DFT results

When wurtz-stannite CdLi2S4Si (at a temperature of 600 K) is calculated with DFT-r2SCAN, the frequency below which heat is carried (50%) is 33 cm-1 and the frequency below which heat is carried (90%) is 111 cm-1.

We ran r2SCAN+rVV10 on KMgSb [P4/nmm] (at 300 K) and found that its frequency below which heat is carried (50%) is 52 cm-1 and its frequency below which heat is carried (90%) is 104 cm-1.

When β-iron disilicide (at a temperature of 600 K) is calculated with DFT-r2SCAN, the frequency below which heat is carried (50%) is 142 cm-1 and the frequency below which heat is carried (90%) is 310 cm-1.

We ran r2SCAN+rVV10 on the cesium silver thorium selenide Cs2Ag2ThSe4 [C2/m, No. 12] (at a temperature of 300 K) and found that its frequency below which heat is carried (50%) is 31 cm-1 and its frequency below which heat is carried (90%) is 57 cm-1.

When americium oxybromide [P4/nmm, No. 129] (at a temperature of 600 K) is calculated with r2SCAN+rVV10, the frequency below which heat is carried (50%) is 56 cm-1 and the frequency below which heat is carried (90%) is 350 cm-1.

When LaMg3Sb3 [R-3] (at 600 K) is calculated with r2SCAN+rVV10, the frequency below which heat is carried (50%) is 33 cm-1 and the frequency below which heat is carried (90%) is 81 cm-1.

When the zinc manganese tin oxide ZnMnSn2O6 [R3, No. 146] (at a temperature of 600 K) is calculated with r2SCAN+U, the frequency below which heat is carried (50%) is 60 cm-1 and the frequency below which heat is carried (90%) is 182 cm-1.

We ran DFT-r2SCAN on the dysprosium nickel gallium sulfide Dy3NiGaS7 [P63, No. 173] (at a temperature of 600 K) and found that its frequency below which heat is carried (50%) is 35 cm-1 and its frequency below which heat is carried (90%) is 87 cm-1.

When CaNb2O4 [Pbcm] (at 600 K) is calculated with DFT-r2SCAN, the frequency below which heat is carried (50%) is 109 cm-1 and the frequency below which heat is carried (90%) is 272 cm-1.

We ran r2SCAN+U on NiCrO(PO4) [C2/c] (at 600 K) and found that its frequency below which heat is carried (50%) is 94 cm-1 and its frequency below which heat is carried (90%) is 261 cm-1.

When PbFCl-type calcium hydride chloride (at a temperature of 600 K) is calculated with DFT-r2SCAN, the frequency below which heat is carried (50%) is 117 cm-1 and the frequency below which heat is carried (90%) is 193 cm-1.

When thallium(I) orthoborate [P63/m, No. 176] (at a temperature of 300 K) is calculated with DFT-r2SCAN, the frequency below which heat is carried (50%) is 28 cm-1.

We ran DFT-r2SCAN on LaOBr [P4/nmm] (at 600 K) and found that its frequency below which heat is carried (50%) is 62 cm-1 and its frequency below which heat is carried (90%) is 340 cm-1.

We ran r2SCAN+rVV10 on HgCdTe2 [Pnma] (at 300 K) and found that its frequency below which heat is carried (50%) is 19 cm-1 and its frequency below which heat is carried (90%) is 47 cm-1.

When the lithium osmium fluoride LiOsF6 [R-3, No. 148] (at a temperature of 300 K) is calculated with DFT-r2SCAN, the frequency below which heat is carried (50%) is 39 cm-1 and the frequency below which heat is carried (90%) is 218 cm-1.

We ran DFT-r2SCAN on Ba2SrO3 [P-3m1] (at 300 K) and found that its frequency below which heat is carried (50%) is 64 cm-1 and its frequency below which heat is carried (90%) is 313 cm-1.